Computed values

At the r2SCAN+rVV10 level, Bi4LaPd4 (space group I4/m, No. 87) shows a plasma frequency of 3.18 eV, a vF,rms of 4.33 ×10⁵ m/s, a figure of merit ρ0λ of 23.3 ×10⁻¹⁶ Ω m², a ħω_p,min of 2.73 eV, a Drude plasma energy (maximum over directions) of 3.94 eV and an electrical resistivity times electron mean free path (ρ·λ) for transport along the best axis of 17.3 ×10⁻¹⁶ Ω m².
At the DFT (r2SCAN) level, Heusler LuPd2In (space group Fm-3m) shows a V/N of 18 A^3/atom.
At the DFT-PBEsol level, Ag9Cu3Sn4 (space group Pm, No. 6) (biaxially strained by -3% in the (010) plane) (remark: doubtful) shows an E_strained − E_unstrained of 15.92 meV per atom.
According to r2SCAN + spin-orbit coupling, p-type carriers in CdSb4Sn2Zn (space group I-4, No. 82) (remark: The undoped crystal's own electrons and holes change the coefficient by 10 μV/K or more up to 10¹⁹ per cm³ at 300 K, up to 10¹⁹ at 600 K and up to 10²⁰ at 900 K, and the second set's often at heavier doping and lower temperature too. Those values, of which some even have their sign reversed, hang on the gap, and on giving electrons and holes the same relaxation time. r2SCAN usually makes a gap too narrow) has a thermoelectric power at 900 K and a carrier density of 1e+18 cm⁻³ of -81 μV/K, a thermoelectric power at 900 K and a carrier density of 1e+19 cm⁻³ of -23 μV/K and a thermoelectric power at 900 K and a carrier density of 1e+20 cm⁻³ of 158 μV/K.
At the DFT (LDA) level, the (100) AlBP2 surface (space group Pmn2_1, No. 31) (15.5-Å-thick slab) shows a surface electron affinity of 4.2 eV.
At the DFT (r2SCAN) level, La2O(CN2)2 (space group C2/c) (at 300 K) shows a wavenumber below which modes carry 50% of the heat in a polycrystal with 100 nm grains of 61 cm⁻¹ and a wavenumber below which modes carry 90% of the heat in a polycrystal with 100 nm grains of 170 cm⁻¹.
At the DFT (r2SCAN) level, AcBiO6Sn (space group P-31c, No. 163) shows an energy above the ground-state hull of 0.0 meV per atom, an atomisation energy per atom of 4.98 eV per atom, a crystallographic density Dx of 7.65 g/cm3 and a formation energy with SOC of -2.019 eV per atom.
At the DFT-PBEsol level, BrCl5Rb2Ti (space group I4mm, No. 107) (+2.25% [110] uniaxial strain) shows a V/N of 28 A^3/atom.